First-principles data

calcium cobalt niobium oxide (Ca2CoNbO6) (P2_1/c) by r²SCAN+U → shear modulus 107 GPa, Young's modulus 271 GPa
cubic titanium nickel tin (110)/tetragonal copper gallium sulfide (110) junction by r²SCAN+rVV10 → work of separation 1.90 J/m², shortest distance across 2.29 Å, interface dipole -0.690 eV
palladium germanide (Pd5Ge) (C2/m), (023) surface plane, slab: large by the study of adsorption in HSE06+D4 (starting from r²SCAN's structures) → adsorption energy of S by HSE06+D4 -1.811 eV
SnCd3STe3 (P3m1), (11-20)-plane biaxial strain: +1.6% by HSE06 hybrid DFT → computed smallest direct gap 1.706 eV, energy relative to the unstrained cell 2.163 meV/atom, mean in-plane stress, positive in tension 0.730 GPa